[LDA] cinnabar CdTe [P3121], +3.6% shear strain between [11-20] and [0001]: strong-absorption edge at α = 10 × 10⁴ cm⁻¹ = 2.054 eV, reflectance at 589 nm = 44.29 %, optical constant n at 589 nm = 4.901, imaginary refractive index (589 nm) = 0.605, optical constant n at 193 nm = 1.071, imaginary refractive index (193 nm) = 1.995; vs expt.: unstrained CdTe (F-43m): refractive index 2.74 (single crystal, average index)
[r2SCAN+rVV10] PdPb₂Br₆ [P2₁/c, No. 14]: average Bader volume of Pb = 24.1 Å³, average Bader volume of Pd = 17.8 Å³, average Bader volume of Br = 32.6 Å³
[r2SCAN] ordered Ge₀.₃₁₂₅Si₀.₆₈₇₅ [P1, No. 1]: net magnetic moment μ = 0.0 μB/atom
[r2SCAN+rVV10 with HSE06 band edges] AlInAs₂(100) [zincblende (110)]/indium nitride (11-20) interface: valence band offset (AlInAs₂ relative to InN) = 1.41 eV, conduction band offset (AlInAs₂ relative to InN) = 2.12 eV
[SCAN] zinc blende HgTe: elastic tensor component C33 = 52.1 GPa, elastic tensor component C44 = 21.6 GPa, elastic tensor component C66 = 21.6 GPa; vs expt.: C44 22.2 GPa
[PBEsol] ordered ZnS₀.₂₅Te₀.₇₅ [I-42m, No. 121]: enthalpy of formation = -0.5 eV/atom
[r2SCAN+rVV10] film of Bi₄O₇(010) on AgScSe₂(0001): ideal work of separation = 1.15 J/m^2, minimum interfacial distance = 2.34 Å, interface dipole Δ = -1.00 eV
[r2SCAN+rVV10] Mg₂EuSb₂ [P-3m1, No. 164], for T = 600 K: median MFP of heat-carrying phonons = 19 nm, κ-weighted median phonon speed = 1.8 km s⁻¹, median phonon lifetime (heat-carrying modes) = 11 ps
[HSE06 + SOC] AuScSi [P-6m2, No. 187]: intrinsic a-axis conductivity normalised by the relaxation time τ at 300 K = 50 ×10¹⁸ per Ω m s, intrinsic a-axis conductivity normalised by the relaxation time τ at 600 K = 55 ×10¹⁸ per Ω m s, intrinsic a-axis conductivity normalised by the relaxation time τ at 900 K = 62 ×10¹⁸ per Ω m s, undoped electrical conductivity over relaxation time along the c axis at 300 K = 30 ×10¹⁸ per Ω m s, undoped electrical conductivity over relaxation time along the c axis at 600 K = 29 ×10¹⁸ per Ω m s, undoped electrical conductivity over relaxation time along the c axis at 900 K = 29 ×10¹⁸ per Ω m s
[r2SCAN] Zn₈Au₃ [C2/m, No. 12]: dNN(Zn–Zn) = 2.70 Å, minimum gold–zinc bond distance d_min = 2.71 Å
[r2SCAN + SOC] PdSe6Br2 [P-1]: spin splitting of the valence band = 0.00 meV, linear-in-k valence-band spin-splitting parameter = 0.00 eV Å, conduction band spin-splitting energy = 0.00 meV, spin-splitting parameter α of the conduction band = 0.00 eV Å
[GFN1-xTB (tight binding)] open-framework Si (Si24) [Cmcm], +3.38% shear strain between [010] and [001]: softest optical mode frequency at q = 0 (negative if unstable) = 46.75 cm⁻¹